Simulation summary

rhombohedral HfSc2CaO6 [R3] by r2SCAN meta-GGA => E_hull 49 meV/atom, E_coh per atom 7.06 eV atom⁻¹, volumetric mass density 5.40 g/cm3, E_form (SOC) -3.705 eV atom⁻¹
K4CuGe2O7 [P-1] by r2SCAN meta-GGA => E_hull 38 meV/atom, E_coh per atom 4.22 eV atom⁻¹, volumetric mass density 3.18 g/cm3
monoclinic VTiMnSe4 [Cm] by r2SCAN meta-GGA => E_hull 0.0 meV/atom, E_coh per atom 4.39 eV atom⁻¹, volumetric mass density 5.47 g/cm3
Na3RhF6 [P21/c] by r2SCAN meta-GGA => E_hull 0.0 meV/atom, E_coh per atom 3.98 eV atom⁻¹, volumetric mass density 3.80 g/cm3
monoclinic CsAgSe2O8 [C2/m] by r2SCAN meta-GGA => E_hull 31 meV/atom, E_coh per atom 3.39 eV atom⁻¹, volumetric mass density 4.31 g/cm3
Cs2Tl2PtO6 [C2/m] by r2SCAN meta-GGA => E_hull 0.0 meV/atom, E_coh per atom 3.61 eV atom⁻¹, volumetric mass density 7.96 g/cm3, E_form (SOC) -1.035 eV atom⁻¹
hexagonal Bi2SrO6 [P6_3/mcm] by r2SCAN meta-GGA => E_hull 31 meV/atom, E_coh per atom 4.08 eV atom⁻¹, volumetric mass density 6.85 g/cm3, E_form (SOC) -1.382 eV atom⁻¹
TlUV2O8 [P-3m1] by r2SCAN+U => E_hull 0.0 meV/atom, volumetric mass density 5.01 g/cm3
triclinic Ti2MgO4 [P1] by r2SCAN+U => E_hull 13 meV/atom, volumetric mass density 3.90 g/cm3 [observed: Ti2MgO4 (spinel, Fd-3m): density = 4.05 g/cm³ (pycnometry)]
hexagonal GaFeNd3S7 [P6_3] by r2SCAN meta-GGA (remark: 4f levels left out) => E_hull 0.0 meV/atom, volumetric mass density 4.92 g/cm3, total magnetization excluding 4f moments 0.00 μB per formula unit
monoclinic NiZn2TeO6 [C2/c] by r2SCAN+U => E_hull 46 meV/atom, volumetric mass density 6.32 g/cm3, E_form (SOC) -1.408 eV atom⁻¹
orthorhombic PdSr2F6 [Cmce] by r2SCAN meta-GGA => E_hull 1 meV/atom, E_coh per atom 4.74 eV atom⁻¹, volumetric mass density 4.70 g/cm3
monoclinic RuHgAg2F8 [P2/m] by r2SCAN meta-GGA => E_hull 14 meV/atom, E_coh per atom 3.27 eV atom⁻¹, volumetric mass density 5.97 g/cm3, E_form (SOC) -1.636 eV atom⁻¹
Sm2MgIrO6 [P21/c] by r2SCAN meta-GGA (remark: 4f levels left out) => E_hull 0.0 meV/atom, volumetric mass density 8.59 g/cm3, total magnetization excluding 4f moments 0.00 μB per formula unit, E_form (SOC) -2.779 eV atom⁻¹
monoclinic YTl3Sb2S6 [C2/m] by r2SCAN+rVV10 => E_hull 26 meV/atom, E_coh per atom 3.79 eV atom⁻¹, volumetric mass density 6.15 g/cm3, E_form (SOC) -0.790 eV atom⁻¹
monoclinic PdCuCl6 [C2/m] by r2SCAN+U+rVV10 => E_hull 24 meV/atom, volumetric mass density 3.66 g/cm3
monoclinic TiCuCsSe3 [P2_1/m] by r2SCAN+rVV10 => E_hull 17 meV/atom, E_coh per atom 4.16 eV atom⁻¹, volumetric mass density 5.25 g/cm3
rhombohedral Ag3LaCl6 [R-3] by r2SCAN+rVV10 => E_hull 80 meV/atom, E_coh per atom 3.63 eV atom⁻¹, volumetric mass density 4.30 g/cm3
tetragonal IrMg2H5 [I4mm] by r2SCAN meta-GGA => E_hull 0.0 meV/atom, E_coh per atom 3.20 eV atom⁻¹, volumetric mass density 5.63 g/cm3, E_form (SOC) -0.424 eV atom⁻¹
hexagonal zinc oxide [P6_3mc] by r2SCAN meta-GGA => E_hull 6 meV/atom, E_coh per atom 3.79 eV atom⁻¹, volumetric mass density 5.73 g/cm3 [observed: ZnO (hexagonal, P63mc): cohesive energy = 724 kJ/mol, or 3.75 eV per atom (atomization energy at 0 K); ZnO (zincite, P63mc): density = 5.6 g/cm³ (synthetic)]
trigonal CdTlRbCl6 [P312] by r2SCAN+rVV10 => E_hull 16 meV/atom, E_coh per atom 2.80 eV atom⁻¹, volumetric mass density 3.64 g/cm3, E_form (SOC) -1.413 eV atom⁻¹
Tl5BrCl4 [R-3m] by r2SCAN+rVV10 => E_hull 38 meV/atom, E_coh per atom 2.97 eV atom⁻¹, volumetric mass density 6.28 g/cm3, E_form (SOC) -1.037 eV atom⁻¹
triclinic C5H6N2O2S [P-1] by r2SCAN+rVV10 => E_hull 255 meV/atom, E_coh per atom 4.68 eV atom⁻¹, volumetric mass density 1.70 g/cm3
triclinic C7H5N3O6 [P-1] by r2SCAN+rVV10 => E_hull 670 meV/atom, E_coh per atom 4.72 eV atom⁻¹, volumetric mass density 1.80 g/cm3
monoclinic PuCrRbO6 [P2_1] by r2SCAN meta-GGA => E_hull 21 meV/atom, E_coh per atom 5.14 eV atom⁻¹, volumetric mass density 4.72 g/cm3, E_form (SOC) -2.433 eV atom⁻¹
monoclinic InCa2F7 [P2_1/c] by r2SCAN meta-GGA => E_hull 3 meV/atom, E_coh per atom 4.94 eV atom⁻¹, volumetric mass density 4.40 g/cm3
Rb3InI4 [Cmmm] by r2SCAN+rVV10 => E_hull 24 meV/atom, E_coh per atom 2.76 eV atom⁻¹, volumetric mass density 3.90 g/cm3, E_form (SOC) -1.374 eV atom⁻¹
monoclinic C2H8Br2N4S2Se [P2_1/c] by r2SCAN+rVV10 => E_hull 89 meV/atom, E_coh per atom 3.72 eV atom⁻¹, volumetric mass density 2.52 g/cm3
triclinic C9H7FO4 [P-1] by r2SCAN+rVV10 => E_hull 225 meV/atom, E_coh per atom 5.17 eV atom⁻¹, volumetric mass density 1.66 g/cm3
V3TeI4Cl3 [Cm] by r2SCAN+U+rVV10 => E_hull 160 meV/atom, volumetric mass density 4.60 g/cm3, E_form (SOC) -0.830 eV atom⁻¹
monoclinic AgCuK4As2 [C2/m] by r2SCAN+rVV10 => E_hull 1 meV/atom, E_coh per atom 2.60 eV atom⁻¹, volumetric mass density 3.54 g/cm3
S4N2 [P42nm] by r2SCAN+rVV10 => E_hull 439 meV/atom, E_coh per atom 3.23 eV atom⁻¹, volumetric mass density 2.23 g/cm3 [observed: S4N2 (phase not stated): density = 2.21 g/cm³]